SevenNet-l3i5 (machine-learned potential) gives ZrCrSb2 in P-3m1 (remark: not the ground state) a conventional cell volume (Z = 1) of 90.85 Å³ and a volume per atom of 22.71 Å³.